First-principles data

Formula; Symmetry; Theory; Result
Sr7CaN4; R3m; HISS; "cell volume V (hexagonal axes) 1046 Å³; number of formula units Z 3; volume per atom 29.07 Å³"
hexagonal close-packed palladium; -; r²SCAN; "volume of the unit cell (2 atoms) 30.11 Å³; volume per atom 15.06 Å³"
Cu9NTe3; Pm-3m; PET-MAD-S 1.6 (machine-learned potential); "unit cell volume 204.9 Å³; number of formula units Z 1"
CuSnBiTe; R3m; PET-MAD-S 1.6 (machine-learned potential); unit cell volume (hexagonal axes, Z = 3) 379.6 Å³